DFT results

Crystal; Symmetry; Functional; Remark; Direct-transition absorption onset at α = 1 × 10⁴ cm⁻¹ [eV]; Theoretical energy difference ΔE (absorption onset minus band gap) [eV]; Direct-transition absorption onset at α = 10 × 10⁴ cm⁻¹ [eV]; α_direct at λ = 589 nm [per μm]; Maximum theoretical PV efficiency for a 0.5-micrometer-thick absorber (direct absorption only) [%]
PmCaCsCl6; #163; r2SCAN+rVV10 shifted to the HSE06 gap; 4f levels left out; 6.77; 0.03; 6.83; 0.00; 0.0
LaAg(SeO4)2; P-3m1; r2SCAN shifted to the HSE06 gap; -; 5.46; 0.84; 6.53; 0.00; 0.0
Al2MgS4; #166; r2SCAN+rVV10 shifted to the HSE06 gap; -; 4.21; 1.23; 4.89; 0.00; 0.8
InSe2O5F; #20; r2SCAN shifted to the HSE06 gap; -; 5.03; 0.24; 5.12; 0.00; 0.0
SrSHBr; #186; r2SCAN+rVV10 shifted to the HSE06 gap; -; 5.20; 0.27; 6.12; 0.00; 0.0
MnFe3V2(PO4)6; P1; r2SCAN+U shifted to the HSE06 gap; -; 3.19; 0.12; 3.98; 0.00; 1.1
RbCa2NpO6; R3; r2SCAN shifted to the HSE06 gap; -; 3.37; 0.07; 4.30; 0.00; 1.6
C7H9FO3; #19; r2SCAN+rVV10 shifted to the HSE06 gap; -; 4.78; 0.16; 4.84; 0.00; 0.0
BiGdO3; #8; r2SCAN shifted to the HSE06 gap; -; 4.30; 0.17; 4.89; 0.00; 0.0
C20H8F6O6; #2; r2SCAN+rVV10 shifted to the HSE06 gap; -; 4.82; 0.14; 4.99; 0.00; 0.0
UPbLi2Cl8; #2; r2SCAN+U shifted to the HSE06 gap; -; 3.85; 0.72; 5.50; 0.00; 0.3
MgPbNa2F6; #146; r2SCAN shifted to the HSE06 gap; -; 6.18; 0.03; 6.63; 0.00; 0.0